{"formula": "monoclinic Ba2MgO3(10-1)", "sg": "C2/c, monoclinic", "xc": "DFT (r2SCAN)", "surface energy [J/m²]": 0.70}